Computed values

## monoclinic manganese aluminum oxide (MnAl$_2$O$_5$) in Cc
HSE06 results
unit cell volume: 286.1 Å³
number of atoms in the cell: 32

## Fe2O3 in P-1
r²SCAN+U results
unit cell volume: 438.8 Å³
number of atoms in the cell: 40
volume per atom: 10.97 Å³